Simulation summary

PET-OMat, harmonic, on a structure that the potential relaxed and DFT didn't gives W2NiO7 in C2/c a first phononic band gap edge ratio from a machine-learned interatomic potential (upper/lower, 1 when there is no gap) of 1.21, a zero-point vibrational energy (ZPVE) from a machine-learning interatomic potential of 70.8 meV per atom and a S_vib (298 K, MLIP) of 185 J/(mol K).

r2SCAN gives MnWNb14 in P4/mmm a hull distance of 17 meV per atom, an energy of cohesion of 6.32 eV/atom, a Fermi-level density of states of 1.04 per eV per atom, an unrenormalized Sommerfeld coefficient γ_0 of 39.2 mJ/(mol K²), a density ρ of 9.06 g/cm³ and a formation enthalpy with spin-orbit coupling of 0.008 eV/atom.

PBEsol+DMFT predicts that TaZnPd6 in P-6m2 has a Sommerfeld constant of 5.024 mJ/(mol K²).

r2SCAN+rVV10 predicts that indium-tin-selenium glass (11 at.% In, 7 at.% Sn and 82 at.% Se) (remark: a learned potential made the glass) has a lattice vibrational entropy at 300 K of 5.28 k_B per atom and a phonon zero-point energy of 23.7 meV per atom.

r2SCAN+rVV10 gives amorphous Sb13Te87 (remark: a learned potential made the glass) a lattice vibrational entropy at 300 K of 6.27 k_B per atom and a phonon zero-point energy of 15.8 meV per atom.

PBEsol+DMFT predicts that PtRh in P4/mmm has a Sommerfeld constant of 9.454 mJ/(mol K²).

r2SCAN gives Ca2Pd4GaAs3 in P-4m2 a hull distance of 69 meV per atom, an energy of cohesion of 4.00 eV/atom, a Fermi-level density of states of 0.51 per eV per atom, an unrenormalized Sommerfeld coefficient γ_0 of 12.0 mJ/(mol K²) and a density ρ of 7.06 g/cm³.

PBEsol+DMFT at 600 K with a fixed double counting gives Cu8Ni4Y in I4/mmm a magnetic-ion PDOS normalized to the total DOS at the poorer DMFT gap edge (0 when the gap is absent or determined by a wide band) of 0.00 % and an electronic heat capacity coefficient by DMFT of 17.3 mJ/(mol K²).

r2SCAN gives ScAgS2 in P-3m1 a S_vib at 50 K of 23.2 J/(mol K), a S_vib at 100 K of 53.2 J/(mol K), a S_vib at 200 K of 104.0 J/(mol K), a S_vib at 298 K of 139.2 J/(mol K), a S_vib at 600 K of 206.4 J/(mol K) and a S_vib at 1000 K of 256.4 J/(mol K).

r2SCAN predicts that RhPt5Zn4 in P4/mmm has a hull distance of 20 meV per atom, an energy of cohesion of 4.47 eV/atom, a Fermi-level density of states of 0.36 per eV per atom, an unrenormalized Sommerfeld coefficient γ_0 of 8.6 mJ/(mol K²), a density ρ of 15.58 g/cm³ and a formation enthalpy with spin-orbit coupling of -0.470 eV/atom.

r2SCAN predicts that Ba2Zn3Al in Fmmm has a hull distance of 61 meV per atom, an energy of cohesion of 2.21 eV/atom, a Fermi-level density of states of 0.82 per eV per atom, an unrenormalized Sommerfeld coefficient γ_0 of 11.58 mJ/(mol K²) and a density ρ of 4.69 g/cm³.

PET-OMAD-S (machine-learned potential) gives RhNi in P4/mmm a lowest q = 0 optical phonon frequency ν_opt (minus sign if imaginary) of 208.4 cm^-1, an average linear thermal expansion coefficient at 300 K of 10.01 ppm/K, a CTE perpendicular to c at 300 K of 10.97 ppm/K, a CTE ∥ c at 300 K of 8.092 ppm/K, a Grüneisen parameter at 300 K of 2.390 and a constant-pressure heat capacity at 300 K of 47.40 J/(mol K).